Computed values

At the PET-OMat-S (machine-learned potential) level, rhombohedral Co3PtAl4 in R3 shows a polycrystalline transverse sound velocity of 3.032 km s⁻¹ and a θ_D from the mean sound velocity of 430.7 K.
At the GGA-PBEsol level, orthorhombic AlB4N5 in Imm2 shows a polycrystalline transverse sound velocity of 8.754 km s⁻¹ and a θ_D from the mean sound velocity of 1524 K.
According to HSE, tetragonal TiTaCoAl5 in P4/mmm (remark: not the ground state) has a polycrystalline transverse sound velocity of 3.930 km s⁻¹ and a θ_D from the mean sound velocity of 518.8 K.
According to r²SCAN, monoclinic CuBSSe in Cc has a polycrystalline transverse sound velocity of 3.487 km s⁻¹ and a θ_D from the mean sound velocity of 463.9 K.
At the GGA-PBEsol level, orthorhombic KInP2S6 in Imm2 shows a polycrystalline transverse sound velocity of 1.648 km s⁻¹ and a θ_D from the mean sound velocity of 189.5 K.
At the GGA-PBEsol level, monoclinic bismuth tantalate in P2/c shows a polycrystalline transverse sound velocity of 2.476 km s⁻¹ and a θ_D from the mean sound velocity of 348.4 K.
At the GGA-PBEsol level, monoclinic Li2LaScTe4 in P2/m shows a polycrystalline transverse sound velocity of 1.942 km s⁻¹ and a θ_D from the mean sound velocity of 212.6 K.
According to GGA-PBEsol, triclinic Tl2In2Br5Cl in P1 has a polycrystalline transverse sound velocity of 0.918 km s⁻¹ and a θ_D from the mean sound velocity of 94.76 K.